LaMoO4 in C2/c (at 600 K) was studied in r²SCAN+U, where its phonon frequency below which 50% of the heat is carried equals 67 cm⁻¹ and its phonon frequency below which 90% of the heat is carried equals 443 cm⁻¹.

Within DFT-r2SCAN, rhombohedral AuInS2 in R-3m, No. 166 (T = 300 K) is found to have a phonon frequency below which 50% of the heat is carried of 36 cm⁻¹ and a phonon frequency below which 90% of the heat is carried of 105 cm⁻¹.

Zn3GaAlSe6 in R3 (at 300 K) was studied in DFT-r2SCAN, where its phonon frequency below which 50% of the heat is carried equals 34 cm⁻¹ and its phonon frequency below which 90% of the heat is carried equals 58 cm⁻¹.

Within r²SCAN+rVV10, perovskite BaZrS3 in Pnma (at 300 K) is found to have a phonon frequency below which 50% of the heat is carried of 83 cm⁻¹ and a phonon frequency below which 90% of the heat is carried of 159 cm⁻¹.

stannite-type Cu2CoSnS4 (T = 600 K) was studied in DFT-r2SCAN, where its phonon frequency below which 50% of the heat is carried equals 42 cm⁻¹ and its phonon frequency below which 90% of the heat is carried equals 76 cm⁻¹.

ZrS in P4/nmm (at 300 K) was studied in DFT-r2SCAN, where its phonon frequency below which 50% of the heat is carried equals 91 cm⁻¹ and its phonon frequency below which 90% of the heat is carried equals 169 cm⁻¹.

trigonal YTiSbO6 in P-31c, No. 163 (T = 300 K) was studied in DFT-r2SCAN, where its phonon frequency below which 50% of the heat is carried equals 72 cm⁻¹ and its phonon frequency below which 90% of the heat is carried equals 180 cm⁻¹.

thiospinel ZnCr2S4 (T = 300 K) was studied in DFT-r2SCAN, where its phonon frequency below which 50% of the heat is carried equals 58 cm⁻¹ and its phonon frequency below which 90% of the heat is carried equals 153 cm⁻¹.

Within DFT-r2SCAN, orthorhombic Sr4GaRuO8 in Cmmm, No. 65 (T = 300 K) is found to have a phonon frequency below which 50% of the heat is carried of 70 cm⁻¹ and a phonon frequency below which 90% of the heat is carried of 239 cm⁻¹.

BaV4O9 in P2/c (at 600 K) was studied in r²SCAN+U, where its phonon frequency below which 50% of the heat is carried equals 56 cm⁻¹ and its phonon frequency below which 90% of the heat is carried equals 278 cm⁻¹.

Ca4Bi2O9 in P-3c1 (at 300 K) was studied in DFT-r2SCAN, where its phonon frequency below which 50% of the heat is carried equals 52 cm⁻¹ and its phonon frequency below which 90% of the heat is carried equals 146 cm⁻¹.

orthorhombic Cs2MnSe2 in Ibam, No. 72 (T = 300 K) was studied in r²SCAN+rVV10, where its phonon frequency below which 50% of the heat is carried equals 26 cm⁻¹ and its phonon frequency below which 90% of the heat is carried equals 91 cm⁻¹.